First-principles data

LaPS (space group Pnma, no. 62) / r2SCAN with spin–orbit coupling (remark: The undoped crystal's own electrons and holes change the coefficient by 10 μV/K or more up to 10¹⁹ per cm³ at 600 K and up to 10²⁰ at 900 K, and the second set's often at heavier doping and lower temperature too. Those values, of which some even have their sign reversed, hang on the gap, and on giving electrons and holes the same relaxation time. r2SCAN usually makes a gap too narrow. HSE06 gives these bands a gap of 0.73 eV) / undoped Seebeck coefficient (a, 300 K): -413 μV/K / undoped Seebeck coefficient (a, 600 K): -229 μV/K / undoped Seebeck coefficient (a, 900 K): -197 μV/K / undoped Seebeck coefficient (b, 300 K): -673 μV/K / undoped Seebeck coefficient (b, 600 K): -351 μV/K / undoped Seebeck coefficient (b, 900 K): -250 μV/K
CoIn$_3$ (space group P4$_2$/mnm, no. 136) / r2SCAN with spin–orbit coupling (remark: The undoped crystal's own electrons and holes change the coefficient by 10 μV/K or more up to 10²¹ per cm³ at 300 K, up to 10²¹ at 600 K and up to 10²¹ at 900 K, and the second set's often at heavier doping and lower temperature too. Those values, of which some even have their sign reversed, hang on the overlap, and on giving electrons and holes the same relaxation time) / undoped Seebeck coefficient (300 K): -6 μV/K / undoped Seebeck coefficient (600 K): -21 μV/K / undoped Seebeck coefficient (900 K): -44 μV/K
O$_5$S$_2$Ti$_2$Y$_2$ (space group I4/mmm, no. 139) / r2SCAN with spin–orbit coupling (remark: The undoped crystal's own electrons and holes change the coefficient by 10 μV/K or more up to 10¹⁸ per cm³ at 900 K, and the second set's often at heavier doping and lower temperature too. Those values hang on the gap, and on giving electrons and holes the same relaxation time. r2SCAN usually makes a gap too narrow. HSE06 gives these bands a gap of 1.91 eV) / undoped Seebeck coefficient (a, 600 K): -163 μV/K / undoped Seebeck coefficient (a, 900 K): -172 μV/K / undoped Seebeck coefficient (c, 600 K): 1250 μV/K / undoped Seebeck coefficient (c, 900 K): 863 μV/K
CdZn2Te3 (space group Cc) / r2SCAN with spin–orbit coupling / undoped Seebeck coefficient (900 K): -463 μV/K